DFT results

crystal	method	band offset CBM(top layer) − CBM(bottom layer) [eV]
Sb2Te3 on phosphorene	r2SCAN+rVV10 with HSE06 band edges	-0.676
TeO₂/SnS₂ vdW heterojunction	r2SCAN+rVV10 with HSE06 band edges	1.97
Ca(OH)₂/MoS₂ vdW heterojunction	r2SCAN+rVV10 with HSE06 band edges	3.14
PtSeS/PtSe₂ vdW heterojunction	r2SCAN+rVV10 with HSE06 band edges	-0.366
MoSi₂N₄/Bi₂Te₃ vdW heterojunction	r2SCAN+rVV10 with HSE06 band edges	1.39
WS₂/BiClTe vdW heterojunction	r2SCAN+rVV10 with HSE06 band edges	0.631
BiI₃/MoSe₂ vdW heterojunction	r2SCAN+rVV10 with HSE06 band edges	-0.824
PtSe2 on MoSi2N4	r2SCAN+rVV10 with HSE06 band edges	-0.497
HfNI on InSe	r2SCAN+rVV10 with HSE06 band edges	0.179